Computed values

When a UBi2O6(11-20) slab [P-3m1, trigonal] (7.7 Å film) is calculated with DFT-r2SCAN, the surface energy γ is 0.52 J/m².
We ran r2SCAN with spin–orbit coupling on holes in CaPtO3 [Cmcm] and found that its Seebeck coefficient (1e+18 cm⁻³ doping, 300 K) is 772 μV K⁻¹, its Seebeck coefficient (1e+19 cm⁻³ doping, 300 K) is 574 μV K⁻¹, its Seebeck coefficient (1e+20 cm⁻³ doping, 300 K) is 376 μV K⁻¹ and its Seebeck coefficient (1e+21 cm⁻³ doping, 300 K) is 182 μV K⁻¹.
When Mg8RuZn2 [C2/m] is calculated with DFT-r2SCAN, the N(EF) is 0.44 per eV per atom.
We ran DFT-r2SCAN on Sc4CoZn3 [P4/mmm, tetragonal] and found that its plasma frequency ωp is 3.69 eV, its rms band velocity at the Fermi level is 4.00 ×10⁵ m/s, its ρ0 × λ is 15.3 ×10⁻¹⁶ Ω m², its smallest principal plasma frequency is 2.40 eV, its largest intraband plasma frequency is 4.19 eV and its resistivity × MFP along the best axis is 12.4 ×10⁻¹⁶ Ω m².
We ran DFT-r2SCAN on Sc3Ir2Ga [P4/mmm] (remark: metallic, and in good metals electrons carry most of the heat) and found that its B/G is 3.13, its longitudinal wave speed cL is 4.49 km s⁻¹, its S-wave velocity VS is 2.13 km s⁻¹, its Debye-averaged speed of sound is 2.39 km s⁻¹, its Debye temperature TD is 276 K and its glass limit of κ_lat is 0.73 W/(m K).
When YNi2(100) grown on Zr3GeO8(001) is calculated with r2SCAN+rVV10 (remark: this method failed a lab check: work of separation), the work per unit area to separate the interface into two free surfaces is 2.67 J/m².
When Al4NP3 [Amm2, orthorhombic] (at 12 GPa) is calculated with DFT-r2SCAN, the average volume per atom is 15.9 Å³ per atom.
We ran DFT-r2SCAN on Sr2CdPAs [P2_1/m, monoclinic] and found that its heat of formation is -1.05 eV atom⁻¹.
We ran DFT-r2SCAN on YNi4Si [Cmmm] and found that its lowest zone-center optical phonon frequency (negative if imaginary) is 112.2 cm⁻¹.
When YPd2Sb [Fm-3m, cubic] is calculated with DFT-r2SCAN, the average Bader volume per Y atom is 14.2 Å³, the average Bader volume per Pd atom is 20.0 Å³ and the average Bader volume per Sb atom is 23.5 Å³.
When RhCo2Ir2Al5 [P4/mmm] is calculated with DFT-r2SCAN, the polycrystalline shear wave velocity is 3.665 km s⁻¹ and the Debye temperature ΘD from the average sound velocity is 520.8 K.
When BaPd2Bi2 [P4/nmm, tetragonal] is calculated with r2SCAN+rVV10, the DOS(EF) (with SOC) is 0.52 per eV per atom.